Computed values

| Compound | Space group | Theory | Average electron transit velocity for the first 50 nm traveled in a 100 kV/cm field [10⁷ cm/s] | v_drift (electrons, F = 100 kV/cm) [10⁷ cm/s] |
|---|---|---|---|---|
| tetragonal In5AsP4 | I-4 | ensemble Monte Carlo (on r2SCAN's valleys corrected by HSE06) | 5.33 | 0.80 |